According to DFT (r2SCAN), MgAgAs-type BiPtPr (remark: 4f moments left out) has a total spin moment of 0.00 μB/formula unit.
According to DFT (r2SCAN), AlCa2Si3H2 in P-4m2 has a total magnetic moment of 0.00 μB per formula unit.
According to DFT (LDA), BaCs2SiO4 in C2/m has a total moment μ_tot of 0.00 μB per formula unit.
According to DFT (r2SCAN), Cs3ScAs2O8 in P-3m1 has a total magnetic moment of 0.00 μB/formula unit.
At the PBE+U level, NiLiNaF4 in P4122 (remark: another spin order may be lower) shows a total magnetic moment of 2.00 μB/formula unit.
At the hybrid DFT (HSE06) level, TaAlO3 in C2/m shows a magnetic moment of 0.00 μB per formula unit.
At the DFT (r2SCAN) level, Al2Cr3B4 in Immm shows a total magnetic moment per formula unit of 0.00 μB.
According to DFT (r2SCAN), cubic KBH4 in F-43m has a net magnetic moment of 0.00 μB per formula unit.
According to hybrid DFT (HSE06), TiO2 in Pbcn has a total magnetic moment of 0.00 μB per formula unit.
At the BLYP level, C15 Pt2La shows a total spin moment per formula unit of 0.00 μB.
At the DFT-PBEsol level, TiOF in P41212 shows a net magnetic moment of 0.96 μB per formula unit.
At the DFT-PBEsol level, Al8Rh10CsTe2 in P4/mmm shows a net moment per formula unit of 0.00 μB.